DFT results

Q: What does DFT-PBE give for CsCl-type AlFe (remark: other calculations of this phase find no net moment)?
A: The total spin moment is 0.74 μB/formula unit.

Task: estimate the DFT-r2SCAN result for CuOScSe in P4/nmm.
Answer: total spin moment per formula unit 0.00 μB

Task: estimate the r2SCANh result for GaInSe4Zn in I-4.
Answer: magnetic moment 0.00 μB/formula unit

Q: What does DFT-r2SCAN give for awaruite (FeNi3)?
A: The total spin moment per formula unit is 5.28 μB.

Task: estimate the DFT-PBEsol result for CeCuOS in P4/nmm.
Answer: total magnetic moment per formula unit 0.97 Bohr magnetons

Task: estimate the r2SCAN+rVV10 result for Cu2MgSiTe4 in I-4.
Answer: magnetic moment per formula unit 0.00 μB

Task: estimate the PBE0 result for Ba2LaO6Ru in R-3 (remark: not the ground state).
Answer: total magnetic moment 3.0 μB/formula unit

Task: estimate the DFT-HSE06 result for Ag2CoSiTe4 in I-4 (remark: not the ground state).
Answer: total spin moment per formula unit 3.00 μB

Task: estimate the r2SCAN+rVV10 result for CaO4SiSr in P21/c.
Answer: total spin moment 0.00 μB per formula unit

Task: estimate the DFT-r2SCAN result for N15NaSc3Ti5V6 in C2.
Answer: net magnetic moment 0.00 μB per formula unit

Q: What does DFT-r2SCAN give for Bi4Cu3La3 in I-43d?
A: The net magnetic moment is 0.00 μB per formula unit.

Q: What does DFT-PBEsol give for AgNi8PdSr2 in P-6m2 (remark: doubtful; another spin order may be lower)?
A: The magnetic moment is 3.46 μB per formula unit.

Q: What does r2SCAN+rVV10 give for As2BaK2Sr in Pmn21?
A: The magnetic moment is 0.00 μB per formula unit.

Task: estimate the DFT-HSE06 result for CuErO2 in I41/amd (remark: 4f moments left out).
Answer: total spin moment per formula unit 0.00 μB

Q: What does DFT-r2SCAN give for Gd2USe5 in Pnma (remark: the magnetic order is undecided)?
A: The net magnetic moment is 0.00 μB/formula unit.

Task: estimate the r2SCAN+rVV10 result for AgNiPS4 in P-1.
Answer: total magnetization 0.00 μB per formula unit